[r2SCAN+rVV10] HgCd3Se4 (#31), small electron polaron (remark: no self-trapped carrier was found): trapping energy = 0.00 eV
[r2SCAN] half-Heusler DyPdBi, small electron polaron (remark: no self-trapped carrier was found): trapping energy = 0.00 eV
[r2SCAN] calcium orthostannate (#74), small electron polaron (remark: no self-trapped carrier was found): trapping energy = 0.00 eV
[r2SCAN] tausonite (strontium titanium oxide), small electron polaron (remark: The perfect crystal gains by a distortion that a defect or a carrier set off in another calculation, so it is probably unstable at 0 K, and these numbers are for the undistorted form; no self-trapped carrier was found): trapping energy = 0.00 eV
[r2SCAN+rVV10] wurtzite gallium antimonide, small electron polaron (remark: no self-trapped carrier was found): trapping energy = 0.00 eV
[r2SCAN+rVV10] Sr3BiN (Pm-3m), self-trapped hole (remark: no self-trapped carrier was found): trapping energy = 0.00 eV
[r2SCAN] CaIn2P2 (P63/mmc), self-trapped electron (remark: no self-trapped carrier was found): trapping energy = 0.00 eV
[r2SCAN] Cd3ZnO4 (#31), self-trapped hole (STH) (remark: no self-trapped carrier was found): trapping energy = 0.00 eV